Q: What does r2SCAN+rVV10 give for InMgIO6 (space group P42nm, tetragonal)?
A: The magnetic moment per formula unit is 0.00 μB.

Task: estimate the r²SCAN result for Li2PtH3 (space group Immm).
Answer: magnetic moment per formula unit 0.00 μB

Task: estimate the r²SCAN result for CuNbO3 (space group R-3).
Answer: magnetic moment per formula unit 0.00 μB

Task: estimate the r2SCAN+rVV10 result for AlLaSiS5 (space group Cc, monoclinic).
Answer: magnetic moment per formula unit 0.00 μB

Q: What does r²SCAN give for GaFeMoC (space group P-3m1, trigonal)?
A: The magnetic moment per formula unit is 0.00 μB.

Q: What does r²SCAN give for Al2CuIr (space group Cmme, orthorhombic)?
A: The magnetic moment per formula unit is 0.00 μB.

Task: estimate the r²SCAN result for Li2CsI3 (space group Cmcm, orthorhombic).
Answer: magnetic moment per formula unit 0.00 μB

Q: What does r²SCAN give for PtMg2O4 (space group Imma, orthorhombic)?
A: The magnetic moment per formula unit is 0.00 μB.

Task: estimate the optB86b-vdW result for Sn4CuCo3 (space group P3m1, trigonal) (remark: another spin order may be lower).
Answer: magnetic moment per formula unit 3.47 μB

Task: estimate the r²SCAN result for Rh6LiSiB3 (space group P-6m2, hexagonal).
Answer: magnetic moment per formula unit 0.00 μB

Q: What does r²SCAN give for ReAlGe (space group P4/nmm)?
A: The magnetic moment per formula unit is 0.00 μB.

Task: estimate the r²SCAN result for VAlRbO4 (space group Cm, monoclinic).
Answer: magnetic moment per formula unit 0.00 μB

Q: What does r²SCAN give for magnesium gallate (space group R3m, rhombohedral)?
A: The magnetic moment per formula unit is 0.00 μB.

Task: estimate the r²SCAN result for antiperovskite Sr3SbN.
Answer: magnetic moment per formula unit 0.00 μB

Q: What does SCAN+rVV10 give for pyrite-type MnTe2 (space group Pa-3) (remark: other calculations of this phase find no net moment)?
A: The magnetic moment per formula unit is 4.92 μB.

Q: What does r²SCAN give for BeBH4 (space group C2/m, monoclinic)?
A: The magnetic moment per formula unit is 0.00 μB.